DFT (PBE) gives KLiBeCl4 (Ama2) a magnetic moment of 0.00 μB per formula unit.
DFT (PBE) predicts that PdCu$_{4}$ (P2$_{1}$3) has a magnetic moment of 0.00 μB per formula unit.
r2SCAN+U predicts that RbCo(SO4)2 (P-1) has a magnetic moment of 0.00 μB per formula unit.
r2SCAN+rVV10 gives HfPtBi (F$\bar{4}$3m) a magnetic moment of 0.00 μB per formula unit.
r2SCAN+rVV10 predicts that Sc$_{3}$Pb$_{2}$N$_{2}$ (R$\bar{3}$m) has a magnetic moment of 0.65 μB per formula unit.
DFT (r2SCAN) gives K$_{8}$W$_{3}$S$_{7}$ (R$\bar{3}$) a magnetic moment of 0.00 μB per formula unit.
hybrid DFT (HSE06) gives La$_{3}$YO$_{6}$ (Ia$\bar{3}$) a magnetic moment of 0.00 μB per formula unit.
DFT (r2SCAN) predicts that Bi$_{10}$Te$_{3}$ (R$\bar{3}$m) has a magnetic moment of 0.00 μB per formula unit.
r2SCAN+rVV10 gives CsSrAsTe$_{3}$ (P2$_{1}$/c) a magnetic moment of 0.00 μB per formula unit.
DFT (r2SCAN) gives CsRaBiThO$_{6}$ (F$\bar{4}$3m) a magnetic moment of 0.00 μB per formula unit.
DFT (r2SCAN) gives NaCrFeAs$_{2}$ (I$\bar{4}$m2) a magnetic moment of 0.00 μB per formula unit.
DFT (r2SCAN) gives Rb$_{2}$PtAs$_{2}$ (P2$_{1}$/c) a magnetic moment of 0.00 μB per formula unit.
vdW-DF3-opt2 gives NeArAs$_{4}$O$_{6}$ (Cm) a magnetic moment of 0.00 μB per formula unit.
r2SCAN+U+rVV10 gives Ra$_{2}$VCl$_{6}$ (P2$_{1}$/c) a magnetic moment of 0.00 μB per formula unit.
hybrid DFT (HSE06) predicts that Re2Co2Pd2GaAl (P-4m2) (remark: another spin order may be lower) has a magnetic moment of 6.04 μB per formula unit.
DFT (r2SCAN) gives Nb$_{5}$Se$_{2}$S$_{2}$ (C2/m) a magnetic moment of 0.00 μB per formula unit.
DFT (r2SCAN) predicts that FePtNi$_{6}$ (P4/mmm) has a magnetic moment of 7.71 μB per formula unit.
r2SCAN+U+rVV10 predicts that K$_{2}$CrBr$_{4}$ (P4/mmm) has a magnetic moment of 0.00 μB per formula unit.
rev-vdW-DF2 gives Cs2La2S3 (R-3m) a magnetic moment of 0.16 μB per formula unit.
DFT (r2SCAN) predicts that Ti$_{5}$Mo$_{3}$ (R$\bar{3}$m) (remark: the magnetic order is undecided) has a magnetic moment of 1.14 μB per formula unit.
DFT (r2SCAN) predicts that BeNb$_{2}$O$_{4}$ (Pm) has a magnetic moment of 0.00 μB per formula unit.
DFT (r2SCAN) gives Ni$_{4}$Pd$_{4}$Cu (I4/mmm) (remark: the magnetic order is undecided) a magnetic moment of 3.99 μB per formula unit.
DFT (PBEsol) predicts that SiRu$_{2}$O$_{6}$ (P$\bar{3}$1m) (remark: another spin order may be lower) has a magnetic moment of 0.72 μB per formula unit.
r2SCAN+rVV10 gives Nb$_{5}$Se$_{4}$ (I4/m) a magnetic moment of 0.00 μB per formula unit.